At the DFT (r2SCAN) level, Ni4BP in C2/c shows an unscreened Drude plasma frequency ħω_p of 4.10 eV, a lowest bare plasma energy over all polarisations of 3.82 eV, a lowest plasmon energy of 20.82 eV, a LSPR quality factor −ε′/ε″ (λ = 633 nm) of 0.12, a solar absorptance of an opaque sample of 43 % and a T_vis of a 10 nm film of 27 %.